Simulation summary

a learned potential, quasi-harmonic to first order, on a structure that the potential relaxed and DFT didn't gives HgTl₂I₄ in P2₁, #4 an average linear thermal expansion coefficient at 300 K (machine-learning potential) of 35.0 ppm/K, an average Grüneisen parameter at 300 K from a machine-learning potential of 1.50 and an αV KT (300 K, ML potential) of 1.57 MPa/K.
a learned potential, quasi-harmonic to first order, on a structure that the potential relaxed and DFT didn't predicts that Pd₃La₂Ge₅ in Ibam, #72 has an average linear thermal expansion coefficient at 300 K (machine-learning potential) of 11.9 ppm/K, an average Grüneisen parameter at 300 K from a machine-learning potential of 1.95, an αV KT (300 K, ML potential) of 4.04 MPa/K, a linear thermal expansion coefficient along the a axis at 300 K from a machine-learning potential of 7.5 ppm/K, a b-axis CTE at 300 K (ML potential) of 18.7 ppm/K and a coefficient of linear thermal expansion parallel to c at 300 K (machine learning force field) of 9.5 ppm/K.
a learned potential, quasi-harmonic to first order, on a structure that the potential relaxed and DFT didn't gives TaAlPt₂O₈ in Cmm2, #35 an average linear thermal expansion coefficient at 300 K (machine-learning potential) of 3.0 ppm/K, an average coefficient of linear thermal expansion between 300 and 1000 K from a machine-learned interatomic potential of 4.4 ppm/K, an average Grüneisen parameter at 300 K from a machine-learning potential of 0.82, an αV KT (300 K, ML potential) of 2.24 MPa/K, a linear thermal expansion coefficient along the a axis at 300 K from a machine-learning potential of 2.3 ppm/K and a b-axis CTE at 300 K (ML potential) of 4.0 ppm/K.
a learned potential, quasi-harmonic to first order, on a structure that the potential relaxed and DFT didn't gives Mn₁₆O₃₁ in Fmm2, #42 an average linear thermal expansion coefficient at 300 K (machine-learning potential) of 5.1 ppm/K, an average coefficient of linear thermal expansion between 300 and 1000 K from a machine-learned interatomic potential of 6.8 ppm/K, an average Grüneisen parameter at 300 K from a machine-learning potential of 1.06, an αV KT (300 K, ML potential) of 3.25 MPa/K, a linear thermal expansion coefficient along the a axis at 300 K from a machine-learning potential of 5.0 ppm/K and a b-axis CTE at 300 K (ML potential) of 5.7 ppm/K.